Computed values

Compound & Space group & System & Functional & Remark & Result \\
\hline
MnCoNi$_2$ & P4/mmm, tetragonal & - & DFT (r2SCAN) & - & mean net atomic charge of Mn from Bader analysis 0.62 e; mean net atomic charge of Co from Bader analysis 0.03 e; mean net atomic charge of Ni from Bader analysis -0.33 e \\
RbScAs2O7 & P21/c & - & DFT (r2SCAN) & - & splitting of the top two valence bands 0.00 eV \\
Cs6ZnFeO5 & Cm & - & hybrid DFT (HSE06) & - & computed E$_g$^dir 2.63 eV \\
Ho$_5$Sb$_3$(10$\bar{1}$0) slab & P6$_3$/mcm, hexagonal & Sb termination above Ho & r2SCAN+rVV10 & - & γ$_{surf}$ 1.15 J/m² \\
ScHfZr & I4mm, tetragonal & - & DFT (r2SCAN) & - & interband ε$_2$ at 3 eV 12; interband ε$_2$ at 5 eV 7.1 \\
CsCuCoF$_6$(1 0 $\bar{1}$) slab & C2/c, monoclinic & - & DFT (r2SCAN) & - & surface ionization potential (IP) 6.93 eV \\
Al$_5$As$_4$Sb & I$\bar{4}$m2, tetragonal & -1% uniaxial strain along [001] & DFT (r2SCAN) & - & minimum optical phonon frequency ω$_{min}$ at the Γ point (imaginary modes negative) 64.68 cm^-1; orientation-averaged phonon thermal conductivity at 300 K 47.90 W m⁻¹ K⁻¹; lattice thermal conductivity perpendicular to the c axis at 300 K 57.21 W m⁻¹ K⁻¹; orientation-averaged phonon thermal conductivity at 300 K for isotopically pure material 48.42 W m⁻¹ K⁻¹ \\
potassium tin tribromide & Cmcm, orthorhombic & - & r2SCAN+rVV10 & - & electron effective mass m* 0.53 m_0 \\
CuAu-I ordered InGaAs$_2$ & - & - & hybrid DFT (HSE06) & - & minimum vertical separation between the two lowest conduction bands near the CBM (HSE06, up to 5 eV) 1.31 eV \\
MnRuP & Pnma, orthorhombic & - & DFT (r2SCAN) & - & net magnetization 0.00 μB/atom \\
Y$_2$InSn & Amm2, orthorhombic & - & hybrid DFT (HSE06) & doubtful: it includes the strain energy of another functional's geometry & E$_{form}$ -0.78 eV/atom \\
Ti$_3$NiSi$_3$ & C2/m, monoclinic & - & DFT (r2SCAN) & - & unscreened free-carrier plasma energy ħω_p 2.28 eV; minimum unscreened ħω_p over polarizations 2.02 eV; first (lowest) plasmon energy 18.72 eV; fraction of incident sunlight absorbed by an opaque specimen 46 %; luminous transmittance T$_{lum}$ for a 10 nm thin film 26 %; spectral width of the indefinite-permittivity range 0.00 eV \\
TaWSi$_3$C$_5$ & P3m1, trigonal & - & PET-OMat-S (machine-learned potential) & - & Hill shear modulus 75.58 GPa; Young's modulus E in the Hill approximation 201.8 GPa; c$_{11}$ 356.9 GPa; c$_{12}$ 101.4 GPa; c$_{13}$ 126.3 GPa; c$_{33}$ 428.9 GPa \\
CaGaH$_5$ & P2$_1$, monoclinic & +3% biaxial strain in the (001) plane & DFT-PBEsol & without LO-TO splitting & top zone-centre optical mode 1898 cm^-1 \\
Fm-3m CdF2(111) on I-42d CuGaSe2(110), fit 2 & - & - & r2SCAN+rVV10 & - & work of separation 0.559 J/m²; shortest interfacial contact distance 1.85 Å; dipole potential step across the interface -0.356 eV \\
InP(110) contacted by α-FeSi$_2$ & - & - & r2SCAN with HSE06 band edges & this method failed a lab check: a barrier's change between two contacts on one III–V crystal; this method failed a lab check: a barrier's change between two nitrides or other such compounds on Si or Ge & electron Schottky barrier 0.29 eV; hole Schottky barrier 1.05 eV \\
AgBiO$_2$ & P2$_1$/m, monoclinic & - & optB86b-vdW & - & density ρ 8.11 g/cm³; energy above the lowest-energy combination of other phases 18 meV/atom \\
Sr$_2$Pd$_3$ZnAs$_4$ & P$\bar{4}$m2, tetragonal & - & DFT (r2SCAN) & - & DOS at E$_F$ 0.27 per eV per atom \\
Zr2GeAsTe2 & P-4m2 & - & r2SCAN+rVV10 & - & B$_0$ 49 GPa \\
LaMg$_2$MnN$_4$ & Pmn2$_1$, orthorhombic & - & DFT (r2SCAN) & - & stiffness matrix element C$_{44}$ 33.5 GPa; stiffness matrix element C$_{55}$ 56.4 GPa; stiffness matrix element C$_{66}$ 53.2 GPa \\
IrP$_3$O$_9$ & Cc, monoclinic & - & r2SCAN shifted to the HSE06 gap & - & static refractive index n(0) 1.73; high-frequency dielectric constant 3.00; real part of the complex refractive index at 589 nm 1.75; long-wavelength Δn 0.037; Δn(589 nm) 0.042; reciprocal dispersive power 49 \\
Sc2RuGa & P4/mmm & - & DFT (r2SCAN) & - & stiffness matrix element C$_{11}$ 206 GPa; stiffness matrix element C$_{12}$ 72.5 GPa; stiffness matrix element C$_{13}$ 82.7 GPa; stiffness matrix element C$_{33}$ 142 GPa; stiffness matrix element C$_{44}$ 74.1 GPa; stiffness matrix element C$_{66}$ 68.5 GPa \\
Mo3GaB3 & Cmcm & - & DFT (r2SCAN) & - & net magnetization 0.00 μB/atom \\
CaPd$_2$O$_4$ & I4$_1$/a, tetragonal & - & DFT (r2SCAN) & - & electric field gradient V$_{zz}$ at Ca 1.29 ×10²¹ V/m²; (V$_{xx}$ − V$_{yy}$)/V$_{zz}$ at the Ca site 0.00; Ca quadrupolar coupling constant C$_Q$ (absolute value) 1.27 MHz; highest ν$_{NQR}$(Ca) 0.272 MHz; electric field gradient V$_{zz}$ at O 6.82 ×10²¹ V/m²; (V$_{xx}$ − V$_{yy}$)/V$_{zz}$ at the O site 0.82 \\
AgGaTeSe & Cc, monoclinic & - & r2SCAN+rVV10 shifted to the HSE06 gap & - & refractive index (589 nm, 46° from c) 3.26; refractive index n at 10° from [100] (λ = 589 nm) 3.34; n$_b$(589 nm) 3.34 \\
RuH3 & Pm-3m & - & DFT (r2SCAN) & - & c$_{44}$ 70.20 GPa; ν$_{VRH}$ 0.303; polycrystalline longitudinal sound velocity 7.062 km s⁻¹; v$_t$ (polycrystal) 3.756 km s⁻¹; Debye temperature Θ$_D$ from the average sound velocity 706.9 K \\
Ti$_4$RhCu & Cmmm, orthorhombic & - & DFT (r2SCAN) & - & Re(ε) at 633 nm -2.3; imaginary part of the relative permittivity at 633 nm 32 \\
3R-silver indium oxide & - & - & DFT (r2SCAN) & - & density ρ 7.17 g/cm³; energy above the lowest-energy combination of other phases -31 meV/atom; cohesive energy E$_c$ 3.98 eV/atom \\
gallium(III) sulfide & Cm, monoclinic & - & r2SCAN+rVV10 & - & phonon free energy at 50 K 42 meV/atom; phonon free energy at 100 K 39 meV/atom; phonon free energy at 200 K 24 meV/atom; phonon free energy at 298 K -1 meV/atom; phonon free energy at 600 K -118 meV/atom; phonon free energy at 1000 K -332 meV/atom \\
β-silicon carbide & - & defect pair of aluminum substituting for silicon and a vacancy on the silicon sublattice (Al$_\text{Si}$–V$_\text{Si}$) & hybrid DFT (HSE06) & Al_Si–v_Si(+1) can rearrange into a lower defect; Al_Si–v_Si can rearrange into a lower defect; Al_Si(0) may not be converged; v_Si(+1) can rearrange into a lower defect; v_Si can rearrange into a lower defect & E$_{bind}$ (positive means attraction) for Al$_\text{Si}^{×}$ + V$_\text{Si}^{•}$ ⇌ (Al$_\text{Si}$-V$_\text{Si}$)$^{•}$ 0.34 eV \\
Sm2Rh6BC & Fm-3m & - & WC & - & electronic density of states near the Fermi level (within about 0.4 eV) 1.710 states/eV per atom; spin polarization around the Fermi energy 74.22 %; largest atomic spin magnetic moment 5.268 μ_B \\
a-Zr$_2$Al$_2$O$_7$ & - & vacancy on the oxygen site (V$_\text{O}$), mean over sites & hybrid DFT (HSE06) & this method missed its lab check; a learned potential made the glass; only 1 of 6 sites gave a value & vertical charge transition level above the VBM, charge -1 to -2 5.40 eV; vertical charge transition level below the CBM, charge -1 to -2 -0.42 eV \\